{"formula": "PdRuLa2", "sg": "P4/mmm, no. 123", "xc": "HSE12s", "calculated band gap [eV]": 0.00}
{"formula": "Sn3Ba2S8", "sg": "C2/m, no. 12", "xc": "r²SCAN+rVV10", "band centre from the valence band top (filled shells, S 3p) [eV]": -1.78}